Computed values

formula & space group & method & result \\
\hline
Mo$_{16}$Ni$_{31}$Ir & Fmm2 & DFT-PBEsol & volume of the conventional unit cell (192 atoms) 2300 Å³; volume per atom 11.98 Å³ \\
V2Fe12Ni9B6 & Fm-3m & DFT-PBE & volume of the conventional unit cell (116 atoms) 1152 Å³ \\
K$_2$Li$_2$TeS & Imma & DFT-PBEsol & volume of the conventional unit cell (24 atoms) 609.0 Å³ \\
Hf$_2$SnSe$_6$ & P$\bar{3}$m1 & HSE06+D3 & volume of the conventional unit cell 233.5 Å³; number of atoms in the cell 9; volume per atom 25.95 Å³ \\
Ba2ZnPb & Fm-3m & HSE12+SOC & volume of the conventional unit cell (16 atoms) 600.5 Å³ \\
ZrCo$_2$ & Fd$\bar{3}$m & optPBE-vdW & volume of the conventional unit cell (24 atoms) 328.8 Å³; volume per atom 13.70 Å³ \\
In2GaAlSb2As2 & Pmm2 & DFT-r2SCAN & volume of the conventional unit cell 229.6 Å³; number of formula units Z 1 \\
Ge$_2$STe & R3m & rVV10 & volume of the conventional unit cell (hexagonal axes, 12 atoms) 305.7 Å³; volume per atom 25.47 Å³ \\
NbV$_6$W & Amm2 & DFT-r2SCAN & volume of the conventional unit cell 228.6 Å³; number of atoms in the cell 16 \\
CdZnTe2 & R3m & DFT-PBE & volume of the conventional unit cell (hexagonal axes) 393.8 Å³; number of formula units Z 3; volume per atom 32.82 Å³ \\
Ti$_3$Cu$_3$O & Fd$\bar{3}$m & DFT-r2SCAN & volume of the conventional unit cell (Z = 16) 1392 Å³ \\
Cd$_3$Zn$_2$S$_5$ & I$\bar{4}$m2 & DFT (LDA) & volume of the conventional unit cell (20 atoms) 433.2 Å³ \\